First-principles data

When LaCuGa3 (space group I-4m2) is calculated with r²SCAN, the reflectance (λ = 450 nm) is 57 %, the reflectance (λ = 550 nm) is 56 %, the reflectance (λ = 633 nm) is 53 % and the reflectance (λ = 650 nm) is 53 %. We ran r2SCAN-L on YLu3Ag2O4 (space group Amm2) and found that its calculated energy gap is 0.00 eV. When FrH4I3 (space group No. 12) is calculated with r2SCAN+rVV10, the per-atom electron population of the occupied H(1s) states is 1.0, the occupied H 1s band centre relative to the VBM is -4.96 eV, the per-atom electron population of the occupied I(5p) states is 5.2 and the occupied I 5p band centre relative to the VBM is -1.40 eV. We ran r2SCAN+rVV10 on SrCeBr6 (space group No. 12) and found that its calculated minimum direct band gap is 1.30 eV. We ran r²SCAN on Sc3B3N (space group No. 164) (spin-orbit: if heavy) and found that its r2SCAN electron-phonon resistivity at room temperature in the lowest-resistivity direction, including any SOC correction is 18.02 uOhm cm, its resistivity anisotropy ρ_max/ρ_min (r2SCAN, with any spin-orbit correction) is 6.51, its phonon contribution to the resistivity at 77 K from Ziman's formula with the r2SCAN functional and any spin-orbit coupling (SOC) correction is 1.06 uOhm cm, its temperature coefficient of the phonon-limited resistivity at room temperature (r2SCAN, with any spin-orbit correction) is 0.489 % per K, its electron Drude lifetime τD at room temperature from r2SCAN, with spin–orbit correction if any is 20.0 fs and its unscreened plasma frequency (r2SCAN, spin-orbit corrected where applicable) is 3.12 eV. When a-Hf-Mg-O (cation ratio Hf:Mg = 57:43) is calculated with r2SCAN+rVV10 (remark: a learned potential made the glass), the specific heat capacity in the harmonic approximation at 500 K is 0.417 J/g·K and the specific heat capacity in the harmonic approximation at 600 K is 0.431 J/g·K. When Hf2Al (space group No. 140) is calculated with r²SCAN, the mean imaginary dielectric constant ε₂ due to interband transitions at wavelengths of 800 to 2500 nm is 28. When Be2SeTe (space group No. 122) (+0.75% isotropic strain within the (100) plane) is calculated with OFR2, the calculated energy gap is 2.35 eV. We ran r²SCAN on LaNiPtAl5 (space group No. 44) and found that its B0 is 105 GPa. When SrCa2S3 (space group Immm) is calculated with r²SCAN, the Frohlich coupling strength for holes is 2.20, the hole polaron stabilization energy is 90 meV, the hole-polaron mass m_pol is 1.3 m0 and the effective LO phonon energy ħω_LO is 40 meV. We ran r²SCAN on Pt4CuZn (space group No. 123) and found that its per-atom electron population of the occupied Pt(5d) states is 9.1, its Pt 5d-band center vs. EF (occupied states) is -3.11 eV, its per-atom electron population of the occupied Cu(3d) states is 9.7, its Cu 3d-band center vs. EF (occupied states) is -2.36 eV, its per-atom electron population of the occupied Zn(3d) states is 10 and its Zn 3d-band center vs. EF (occupied states) is -7.24 eV. We ran r²SCAN on K2SrBe2F8 (space group No. 166) and found that its B0 is 50 GPa. When the point defect Al_Ge in Be2SnGeP4 (space group No. 82) is calculated with r2SCAN with HSE06 band edges, the (-/0) thermodynamic transition level above the valence band edge is 0.04 eV and the (-/0) thermodynamic transition level below the conduction band edge is 1.59 eV. We ran r2SCAN + SOC on AgAsS (space group No. 62) (remark: The undoped crystal's own electrons and holes change the coefficient by 10 μV/K or more up to 10¹⁸ per cm³ at 300 K, up to 10¹⁹ at 600 K and up to 10²⁰ at 900 K, and the second set's often at heavier doping and lower temperature too. Those values, of which some even have their sign reversed, hang on the gap, and on giving electrons and holes the same relaxation time. r2SCAN usually makes a gap too narrow. HSE06 gives these bands a gap of 0.60 eV) and found that its intrinsic thermopower at room temperature with a scattering rate proportional to the density of states is 95 μV K⁻¹, its intrinsic thermopower at 600 K with a scattering rate proportional to the density of states is 49 μV K⁻¹ and its intrinsic thermopower at 900 K with a scattering rate proportional to the density of states is 21 μV K⁻¹. When Sc2InIrO8 (space group No. 65) is calculated with r²SCAN, the Ir magnetic moment is 0.74 Bohr magnetons. When LaIrZn11 (space group No. 12) is calculated with r²SCAN, the reflectance (λ = 450 nm) is 60 %, the reflectance (λ = 550 nm) is 59 %, the reflectance (λ = 633 nm) is 61 % and the reflectance (λ = 650 nm) is 62 %. We ran r2SCAN with HSE06 band edges on the point defect Cr_Te in BaGeTeO6 (space group No. 149) (at the chemical potential limit most favorable to the defect) and found that its E_f(q = 0, EF = E_VBM) is 2.65 eV, its E_f(q = -1, EF = E_VBM) is 5.10 eV, its E_f(q = -2, EF = E_VBM) is 9.01 eV and its E_f(q = -3, EF = E_VBM) is 14.08 eV. We ran HSE06 on AuCrTe2 (space group No. 160) and found that its calculated energy gap is 0.00 eV. We ran HSE06 + SOC on hole transport in In2TeSe (space group No. 187) and found that its peak τ-scaled power factor σS²/τ at room temperature is 3.8 ×10¹⁰ W/(m K² s). When conduction-band electrons in BiCuOTe (space group No. 129) is calculated with HSE06 + SOC, the S (600 K, doping 1e+18 cm⁻³) is -71 μV K⁻¹, the S (600 K, doping 1e+19 cm⁻³) is -191 μV K⁻¹, the S (600 K, doping 1e+20 cm⁻³) is -184 μV K⁻¹ and the S (600 K, doping 1e+21 cm⁻³) is -70 μV K⁻¹. When La4AuAsSe2 (space group P2/m) is calculated with r2SCAN+rVV10, the modulus of elasticity in shear is 28.4 GPa, the tensile modulus is 74.9 GPa, the negative ratio of transverse to axial strain is 0.32, the mass density is 7.06 g/cm^3, the incompressibility K is 69.6 GPa and the universal elastic anisotropy index is 1.0. When Nd2O2Te (space group No. 139) is calculated with r²SCAN, the B0 is 78 GPa. When URuSb2 (space group No. 129) is calculated with r²SCAN, the imaginary dielectric function ε2 (interband only) at 3 eV is 14 and the imaginary dielectric function ε2 (interband only) at 5 eV is 10. We ran r²SCAN on V4Mo4Cr (space group I4/mmm) and found that its imaginary dielectric function ε2 (interband only) at 0.5 eV is 71, its imaginary dielectric function ε2 (interband only) at 0.75 eV is 47, its imaginary dielectric function ε2 (interband only) at 1 eV is 44, its imaginary dielectric function ε2 (interband only) at 1.25 eV is 41, its imaginary dielectric function ε2 (interband only) at 1.5 eV is 34 and its imaginary dielectric function ε2 (interband only) at 2 eV is 29.